First-principles data

## Li2UPuF8 (space group I-4)
r²SCAN+U results
atomic volume: 13.4 Å³/atom